Formula	Space group	measured	Theory	Formation energy [eV/atom]
rock-salt hafnium monoboride	-	HfB (phase not stated): formation enthalpy = -47 kcal/mol, or -1.02 eV/atom (298 K)	r2SCAN	-0.5
MgHgSe2	P3m1	-	PET-OMat-S (machine-learned potential)	-0.7